Simulation summary

Compound & Symmetry & Functional & Result \\
\hline
Ta$_{2}$BaKO$_{6}$ & Fm$\bar{3}$m & r2SCAN & volume of the conventional unit cell (Z = 4) 528.4 Å³ \\
B$_{2}$S$_{2}$O$_{9}$ & C2 & PBE & volume of the unit cell 323.7 Å³; number of atoms in the cell 26 \\
Bi$_{2}$O$_{3}$ & P1 & r2SCAN & cell volume (Z = 13) 1098 Å³ \\
WGdO$_{4}$Br & P$\bar{1}$ & r²SCAN+U & conventional cell volume (Z = 4) 512.7 Å³ \\
MnO2 & Fd-3m & LDA & volume of the unit cell (48 atoms) 499.4 Å³ \\
HfZnO$_{3}$ & R3c & r²SCAN+D3(BJ)-ATM & cell volume (hexagonal axes) 344.3 Å³; number of formula units Z 6 \\
Ti$_{2}$WMoS$_{2}$Se$_{6}$ & Pmm2 & rVV10 & volume of the conventional unit cell 255.2 Å³; number of formula units Z 1; volume per atom 21.27 Å³ \\
InPt$_{2}$Ca$_{2}$ & C2/c & r²SCAN+rVV10 & cell volume (20 atoms) 446.0 Å³ \\
CuAu-ordered GaAlAs2 & P-4m2 & r2SCAN & unit cell volume (4 atoms) 91.28 Å³ \\
HfCaNa$_{2}$S$_{4}$ & P2/m & r2SCAN & cell volume V 171.8 Å³; number of formula units Z 1 \\
ordered WS$_{0.75}$Te$_{1.25}$ & Cm & r²SCAN+rVV10 & unit cell volume (24 atoms) 557.4 Å³ \\
ZrWN2 & P-6m2 & SevenNet-0 (machine-learned potential) & cell volume 42.20 Å³; number of atoms in the cell 4 \\
Al$_{6}$NiPt$_{5}$ & Cmmm & PET-OMat-S (machine-learned potential) & volume of the unit cell 345.3 Å³; number of atoms in the cell 24 \\
ordered Mg$_{0.5}$Hg$_{0.5}$S & R$\bar{3}$m & LDA & cell volume (hexagonal axes) 275.1 Å³; number of atoms in the cell 12 \\
MnCr2O8 & C2/m & r²SCAN+rVV10 & volume of the unit cell 269.5 Å³; number of atoms in the cell 22 \\
PbCsSb & Imm2 & r²SCAN+rVV10 & unit cell volume (Z = 4) 489.2 Å³; volume per atom 40.77 Å³ \\